First-principles data

- Au2MgO4 in C2/c, temperature: 300: Boltzmann equation in PET-MAD, on a structure that the potential relaxed and DFT didn't average lattice thermal conductivity at 300 K from the Boltzmann transport equation with a machine-learned potential 4.38 W/(m·K), κ_L along the highest-κ_L direction (BTE, MLIP, 300 K) 5.77 W/(m·K), min. principal κ_L (300 K, BTE, MLIP) 3.56 W/(m·K), highest-to-lowest directional ratio of lattice thermal conductivity κ_l at 300 K obtained by solving the BTE with a machine learning potential (MLP) 1.62, average lattice thermal conductivity without isotope scattering at 300 K from the Boltzmann transport equation with a machine-learned interatomic potential 4.39 W/(m·K), mean ratio of phonon linewidth to phonon frequency at 300 K from the Boltzmann equation with MLIP force constants 2.78 %